rVV10 predicts that trigonal ordered In0.5Ga0.5O [P3m1] has a lowest optical phonon frequency at Γ (imaginary shown as negative) of 48.92 cm^-1.

DFT-r2SCAN gives monoclinic MgWO4 [P21/c] a lowest optical phonon frequency at Γ (imaginary shown as negative) of 11.65 cm^-1.